Simulation summary

According to r²SCAN+U, LaBiMg₁₇O₂₀ (P2₁/m, no. 11) has a mass density of 4.43 g/cm3 and an energy above the lowest-energy combination of other phases of 39 meV per atom.
At the PET-MAD-S 1.6+D3(BJ) (machine-learned potential) level, Sn incorporated on the Ge sublattice (Sn_Ge) in Mg₂Ge₂PAs₃ (C2, no. 5) (1 in 8) shows a substitution energy of -0.10 eV.
At the HSE06 with spin–orbit coupling level, hole carriers in As₂Se₃ (P-3m1, no. 164) shows a S at carrier concentration 1e+18 cm⁻³ and T = 600 K of 677 μV/K, a S at carrier concentration 1e+19 cm⁻³ and T = 600 K of 481 μV/K, a S at carrier concentration 1e+20 cm⁻³ and T = 600 K of 286 μV/K and a S at carrier concentration 1e+21 cm⁻³ and T = 600 K of 116 μV/K.
According to DFT (PBEsol), HfPt₇ (I4/mmm, no. 139) has an E_f of -0.57 eV/atom.